We ran DFT-r2SCAN on La₂Ru₂Si₂B [C2/m] and found that its DOS at the Fermi level is 0.44 per eV per atom.